With hybrid DFT (HSE06), we obtain for a silver-on-tin antisite defect (AgSn) in Ag<sub>2</sub>SnSeS<sub>2</sub> (space group Cmc2<sub>1</sub>, #36) a (+1/0) charge transition level above the VBM of 0.09 eV and a (+1/0) charge transition level below the CBM of 0.95 eV. With DD-RSH-CAM, we obtain for an arsenic vacancy (VAs) in In<sub>2</sub>AsP (space group P-4m2, #115) a (+3/+1) charge transition level above the VBM of 0.03 eV, a (+3/+1) charge transition level below the CBM of 0.89 eV, a (+1/−1) charge transition level above the VBM of 0.79 eV and a (+1/−1) charge transition level below the CBM of 0.14 eV. With DFT (r2SCAN), we obtain for a nitrogen interstitial defect (N<sub>i</sub>) in amorphous Sr<sub>20</sub>Ti<sub>20</sub>O<sub>60</sub> (site-to-site average) (remark: the same calculation in HSE06 failed its lab check; a learned potential made the glass) a (0/−3) charge transition level above the VBM of 2.32 eV and a (+1/−3) charge transition level above the VBM of 2.14 eV. Calculations on terbium replacing sodium (TbNa) in Na<sub>3</sub>Sn<sub>2</sub>ClF<sub>6</sub> (space group R-3c, #167) (12c (0, 0, 0.18)) with hybrid DFT (HSE06) (remark: further charges may be stable; 4f levels left out) yield a (+2/0) charge transition level above the VBM of 3.32 eV and a (+2/0) charge transition level below the CBM of 0.91 eV.